DFT results

1. baddeleyite-type hafnium oxide, N-S pair (NO–SO): HSE (remark: a level of N_O–S_O may be missing; shallow levels aren't counted) q_min (most negative stable charge) -1 e